First-principles data

* rhombohedral Ba$_2$PCl (space group R-3m, no. 166): MACE-MPA-0 (machine-learned potential) volume of the conventional unit cell (hexagonal axes) 429.3 Å³, number of formula units Z 3
* monoclinic SnPbS$_2$ (space group C2/m, no. 12): GGA-PBEsol (remark: doubtful: it relaxed to a cell whose proportions differ from the given one's by over 8%) volume of the conventional unit cell (Z = 2) 196.9 Å³, volume per atom 24.61 Å³
* Rb2Ge2SiO7 (space group Cc): r²SCAN+rVV10 volume of the conventional unit cell (48 atoms) 760.3 Å³
* tetragonal PdHf (space group P4/nmm, no. 129): r2SCAN meta-GGA volume of the conventional unit cell (Z = 2) 72.66 Å³
* tetragonal NiPtCa$_2$N (space group P4/mmm, no. 123): HSE06 hybrid DFT volume of the conventional unit cell 87.46 Å³, number of formula units Z 1
* monoclinic Al$_4$Ga$_3$V$_2$ (space group C2/m, no. 12): r2SCAN meta-GGA volume of the conventional unit cell 263.9 Å³, number of formula units Z 2, volume per atom 14.66 Å³
* cubic AlMn$_2$ (space group Fd-3m, no. 227): GGA-PBEsol volume of the conventional unit cell 282.0 Å³, number of formula units Z 8, volume per atom 11.75 Å³
* orthorhombic Pt$_4$Sc$_3$Ge$_4$ (space group Immm, no. 71): r2SCAN meta-GGA volume of the conventional unit cell 377.3 Å³, number of formula units Z 2
* hexagonal CuSe (copper(II) selenide) (space group P6$_3$mc, no. 186): PBE+D3(BJ) volume of the conventional unit cell 79.44 Å³, number of formula units Z 2
* GdAuAl3 (space group I4mm): MACE-MPA-0 (machine-learned potential) volume of the conventional unit cell (10 atoms) 198.1 Å³
* rhombohedral Ba$_6$Ca$_6$MgC$_{13}$O$_{39}$ (space group R3, no. 146): r2SCAN meta-GGA volume of the conventional unit cell (hexagonal axes, 195 atoms) 2508 Å³
* orthorhombic CuGaS$_2$ (copper gallium sulfide) (space group Pmn2$_1$, no. 31): GGA-PBE volume of the conventional unit cell (Z = 2) 155.5 Å³, volume per atom 19.43 Å³
* rhombohedral Pb$_4$MgS$_5$ (space group R-3m, no. 166): vdW-DF-cx volume of the conventional unit cell (hexagonal axes) 744.0 Å³, number of atoms in the cell 30
* tetragonal NiMo$_2$ (space group I4/mcm, no. 140): PET-OMat-S (machine-learned potential) volume of the conventional unit cell (12 atoms) 169.6 Å³, volume per atom 14.13 Å³
* NiMnI4 (space group Imma): r²SCAN+U volume of the conventional unit cell (Z = 4) 794.4 Å³, volume per atom 33.10 Å³
* double perovskite OsCaBa$_2$O$_6$: r2SCAN meta-GGA volume of the conventional unit cell 585.2 Å³, number of atoms in the cell 40
* cubic perovskite calcium ferrate(IV) (space group Pm-3m, no. 221): r2SCAN meta-GGA volume of the conventional unit cell 52.54 Å³, number of formula units Z 1
* hexagonal MoW$_4$NbC$_6$ (space group P-6m2, no. 187): PET-MAD-S 1.6 (machine-learned potential) volume of the conventional unit cell 128.3 Å³, number of atoms in the cell 12
* tetragonal Pb$_2$Ru$_2$Hf$_3$ (space group I4/mmm, no. 139): r2SCAN meta-GGA volume of the conventional unit cell 298.5 Å³, number of atoms in the cell 14, volume per atom 21.32 Å³
* CO2 (space group Pa-3): DFT-LDA volume of the conventional unit cell (Z = 4) 148.6 Å³, volume per atom 12.38 Å³
* tetragonal Tl$_4$H$_3$F (space group I4/mmm, no. 139): HSE06 hybrid DFT volume of the conventional unit cell (Z = 2) 332.0 Å³
* rhombohedral La$_4$N$_2$O (space group R-3m, no. 166): GGA-PBEsol volume of the conventional unit cell (hexagonal axes, Z = 3) 430.5 Å³
* Li16Fe8B7CO32 (space group C2): HSE06 hybrid DFT volume of the conventional unit cell 1202 Å³, number of formula units Z 2
* rhombohedral Fe$_3$PdMn$_3$ (space group R3, no. 146): GGA-PBEsol (remark: doubtful) volume of the conventional unit cell (hexagonal axes) 227.0 Å³, number of atoms in the cell 21, volume per atom 10.81 Å³